compound; symmetry; case; method; remark; result
non-crystalline Hf0.67Y0.22Lu0.11O1.835; -; -; r²SCAN+rVV10; a learned potential made the glass; "material density 8.573 g/cm^3; Young's modulus (Y) 142.095 GPa; mean cation coordination number 6.463; average bond length 2.166 angstrom; energy of formation ΔE_f -3.783 eV per atom"
SrAl2O(BO3)2; R-3c; holes; r²SCAN with spin–orbit coupling; The holes are so heavy that they may hop rather than move in bands, which the calculation assumes; "900 K Seebeck coefficient when doped to 1e+18 carriers per cubic centimeter 860 μV K⁻¹; 900 K Seebeck coefficient when doped to 1e+19 carriers per cubic centimeter 662 μV K⁻¹; 900 K Seebeck coefficient when doped to 1e+20 carriers per cubic centimeter 463 μV K⁻¹; 900 K Seebeck coefficient when doped to 1e+21 carriers per cubic centimeter 263 μV K⁻¹"